{"compound": "MgTi35", "space_group": "P-6m2", "method": "r2SCAN meta-GGA", "conventional cell volume (36 atoms) [Å³]": 625.7}
{"compound": "CeAlBO5", "space_group": "P21/c", "method": "r2SCAN meta-GGA", "volume of the unit cell (Z = 4) [Å³]": 361.9}